Calculated properties

Task: estimate the r2SCAN result for ScZrGe2 (space group Amm2).
Answer: formation energy from the elements -0.88 eV atom⁻¹

Q: What does r2SCAN+SOC give for tetragonal VW4Si3 (space group I4/mcm, #140)?
A: The formation energy from the elements is -0.28 eV atom⁻¹.